DFT results

We ran PBEsol on CaTiSeO6 (P-31m) (remark: another spin order may be lower) and found that its total spin moment is 0.52 μB per formula unit.
We ran HSE06 on Co4PdFe (Pmm2) (remark: another spin order may be lower) and found that its total spin moment per formula unit is 11.14 μB.
We ran r2SCAN+rVV10 on SrCaTi2O6 (Cmcm) and found that its magnetic moment is 0.00 μB per formula unit.
When Mg7Mn5Fe5Ge6O32 (P-1) is calculated with r2SCAN+U, the total magnetic moment per formula unit is 0.00 μB.
We ran WC on Nb2Mn3Si (R-3m) (remark: another spin order may be lower) and found that its magnetic moment is 2.64 μB/formula unit.
When V13O33 (Cm) is calculated with r2SCAN+U (remark: the magnetic order is undecided), the net magnetic moment is 1.00 μB per formula unit.
When MnFeAl2 (I-4m2) is calculated with LDA, the magnetic moment is 4.19 μB per formula unit.
When Hf3ZrTa8Sb3As (Pmm2) is calculated with r²SCAN, the total magnetic moment is 0.00 μB/formula unit.